DFT results

Compound & Symmetry & Theory & Result \\
\hline
tetragonal TiGaN2 & P4/mmm & PET-OMAD-S (machine-learned potential) & mean linear thermal expansivity at room temperature 10.57 ppm/K; overall Grueneisen parameter (T = 300 K) 2.468; constant-pressure heat capacity at room temperature 78.08 J/(mol K); entropy (298.15 K) 68.16 J/(mol K) \\
rhombohedral Y5Sc3Se8 & R-3m & r²SCAN & energy above the convex hull 27 meV per atom; crystal binding energy relative to isolated atoms 5.22 eV atom⁻¹; D(E_F) 0.53 per eV per atom; bare Sommerfeld coefficient 20.0 mJ/(mol K²); calculated density 5.56 g/cm^3 \\